When VMo3Rh6 in P2_1/m is calculated with r²SCAN, the plasma energy is 3.24 eV, the √⟨v_F²⟩ is 2.92 ×10⁵ m/s, the ρ_0λ product is 15.5 ×10⁻¹⁶ Ω m², the plasma frequency along the direction where it is lowest is 2.53 eV, the plasma frequency along the direction where it is highest is 3.71 eV and the ρ_0λ along the best axis is 11.7 ×10⁻¹⁶ Ω m².

We ran r²SCAN on VW8Mo4 in R-3m and found that its plasma energy is 6.20 eV, its √⟨v_F²⟩ is 7.55 ×10⁵ m/s, its ρ_0λ product is 10.4 ×10⁻¹⁶ Ω m², its plasma frequency along the direction where it is lowest is 5.79 eV, its plasma frequency along the direction where it is highest is 6.39 eV and its ρ_0λ along the best axis is 10.1 ×10⁻¹⁶ Ω m².

When WFe3 in P4/mmm is calculated with r²SCAN, the plasma energy is 4.89 eV, the √⟨v_F²⟩ is 4.73 ×10⁵ m/s, the ρ_0λ product is 10.6 ×10⁻¹⁶ Ω m², the plasma frequency along the direction where it is lowest is 4.88 eV, the plasma frequency along the direction where it is highest is 4.89 eV and the ρ_0λ along the best axis is 10.4 ×10⁻¹⁶ Ω m².